- beryllium metaphosphate (#122): r2SCAN meta-GGA formation energy -2.50 eV per atom